Simulation summary

non-crystalline Se0.512Te0.288Ge0.13As0.07 was studied in r2SCAN+D3 (remark: a learned potential made the glass), where its formation energy per atom equals -0.028 eV per atom.